{"compound": "hexagonal BaRh3Pb2", "space_group": "P6/mmm, No. 191", "method": "PBEsol+SOC", "density of states within about 0.4 eV of the Fermi level [states/eV per atom]": 0.509}
{"compound": "orthorhombic LaMgGa6", "space_group": "Pmm2, No. 25", "method": "r2SCAN", "mean Bader basin volume (La) [Å³]": 23.1, "mean Bader basin volume (Mg) [Å³]": 6.8, "mean Bader basin volume (Ga) [Å³]": 21.7}
{"compound": "hexagonal CoNi3SiGe", "space_group": "P-6m2, No. 187", "method": "MGGAC", "density of states within about 0.2 eV of the Fermi level [states/eV per atom]": 0.624}
{"compound": "WZnAl2", "space_group": "I4/mmm", "system": "Ga substituting for Al, 1 in 18", "method": "MACE-MPA-0 (machine-learned potential)", "substitution energy [eV]": 0.38}
{"compound": "hexagonal Sc10Si3As3", "space_group": "P-62m, No. 189", "method": "r2SCAN", "interband ε2 (0.5 eV)": 41, "interband ε2 (0.75 eV)": 29, "interband ε2 (1 eV)": 20, "interband ε2 (1.25 eV)": 13, "interband ε2 (1.5 eV)": 19, "interband ε2 (2 eV)": 15}
{"compound": "PbTaSe2", "space_group": "P-6m2", "method": "r2SCAN", "unscreened plasma energy of free electrons [eV]": 4.45, "least unscreened plasma energy over polarisations [eV]": 2.58, "lowest plasmon [eV]": 18.27, "sunlight absorbed by an opaque piece [%]": 53, "daylight through a 10 nm film [%]": 44, "width of hyperbolic range [eV]": 0.39}
{"compound": "NaBiS2", "space_group": "R-3m", "method": "PBEsol", "lattice constant a [Å]": 4.014, "lattice constant c [Å]": 20.17, "density [g/cm³]": 5.240, "mean distance to the nearest neighbour [Å]": 2.841, "mean distance from Bi to its 6 nearest neighbours [Å]": 2.819}
{"compound": "hexagonal Lu3Au5", "space_group": "P-62m, No. 189", "method": "LDA", "density of states within about 0.4 eV of the Fermi level [states/eV per atom]": 0.517}
{"compound": "amorphous Si2N2O", "system": "S on N's site, mean over sites", "method": "r2SCAN", "remark": "the same calculation in HSE06 failed its lab check in oxides; a learned potential made the glass", "transition level above valence band (+2/+1) [eV]": -0.58, "transition level above valence band (+1/0) [eV]": 2.33, "transition level above valence band (0/-1) [eV]": 1.78, "transition level above valence band (+1/-1) [eV]": 2.05}
{"compound": "ScCo4P2", "space_group": "P42/mnm", "method": "r2SCAN", "interband ε2 (0.5 eV)": 51, "interband ε2 (0.75 eV)": 47, "interband ε2 (1 eV)": 43, "interband ε2 (1.25 eV)": 43, "interband ε2 (1.5 eV)": 32, "interband ε2 (2 eV)": 20}
{"compound": "monoclinic MnNi4Cu3", "space_group": "P2/c, No. 13", "method": "r2SCAN", "volume [Å³ per atom]": 11.2}
{"compound": "monoclinic AuInAs2", "space_group": "P2/m, No. 10", "method": "r2SCAN", "states at the Fermi level per eV per atom of its element (Au 5d)": 0.14, "states at the Fermi level per eV per atom of its element (In 5s)": 0.11, "states at the Fermi level per eV per atom of its element (In 5p)": 0.42, "states at the Fermi level per eV per atom of its element (As 4s)": 0.048, "states at the Fermi level per eV per atom of its element (As 4p)": 0.32}
{"compound": "BaZnO2", "space_group": "P3121", "method": "r2SCAN", "lattice thermal conductivity in its best direction at 300 K by the Boltzmann equation in r2SCAN [W/(m K)]": 3.17, "rise in the lattice thermal conductivity in r2SCAN at 300 K with one isotope of each element [%]": 0.4}
{"compound": "monoclinic GeSb4S7", "space_group": "P2_1/m, No. 11", "system": "Ge-site As", "method": "r²SCAN+rVV10 with HSE06 band edges", "emission width at 300 K (hole capture at charge -1) [eV]": 0.30}
{"compound": "monoclinic Ti6N5", "space_group": "C2/m, No. 12", "method": "r²SCAN with the coupling to phonons", "Sommerfeld coefficient γ in r2SCAN [mJ/(mol K²)]": 18.76}
{"compound": "monoclinic Y2Sc4SiS5", "space_group": "C2/m, No. 12", "method": "PBEsol", "density [g/cm³]": 4.03, "energy above competing phases [meV/atom]": 39, "states at Fermi level [per eV per atom]": 0.43}
{"compound": "monoclinic PdTeSe4", "space_group": "C2/m, No. 12", "method": "r²SCAN+rVV10", "electrons per atom (filled shells, Se 4p)": 4.2, "band centre from the Fermi level (filled shells, Se 4p) [eV]": -3.54}
{"compound": "cubic K6O(AsO4)Cl", "space_group": "F-43m, No. 216", "method": "r2SCAN", "mean Bader basin volume (K) [Å³]": 22.9, "mean Bader basin volume (As) [Å³]": 8.3, "mean Bader basin volume (O) [Å³]": 20.3, "mean Bader basin volume (Cl) [Å³]": 50.4}
{"compound": "ScBiV2O8", "space_group": "I-4m2", "method": "mBJ", "calculated band gap [eV]": 2.78}
{"compound": "In7GaO12", "space_group": "C2/c", "system": "Mg on Ga's site, in the growth that favours it most", "method": "r²SCAN with HSE06 band edges", "formation energy with Fermi level in mid gap [eV]": 1.48}
{"compound": "Na2BeB2O5", "space_group": "C2/c", "system": "Al on Be's site, in the growth that favours it most", "method": "r²SCAN with HSE06 band edges", "formation energy with Fermi level at valence band top (charge +1) [eV]": -3.62, "formation energy with Fermi level at valence band top (charge 0) [eV]": 2.27, "formation energy with Fermi level at valence band top (charge -1) [eV]": 8.46}
{"compound": "B33 NiTi", "system": "(001)-plane biaxial strain: -0.5%", "method": "PBEsol", "density of states within about 0.2 eV of the Fermi level [states/eV per atom]": 0.689, "mean Fermi velocity [10⁵ m/s]": 2.117, "energy relative to the unstrained cell [meV/atom]": 0.369, "mean in-plane stress, positive in tension [GPa]": -0.982}
{"compound": "orthorhombic hafnium diphosphide", "space_group": "Pnma, No. 62", "method": "r2SCAN", "reflectance (450 nm) [%]": 50, "reflectance (550 nm) [%]": 47, "reflectance (633 nm) [%]": 47, "reflectance (650 nm) [%]": 48}
{"compound": "rhombohedral silver bismuth sulfide", "space_group": "R-3m, No. 166", "method": "HSE06 with spin–orbit coupling", "undoped Seebeck coefficient (600 K) [μV/K]": 130, "undoped Seebeck coefficient (900 K) [μV/K]": 148}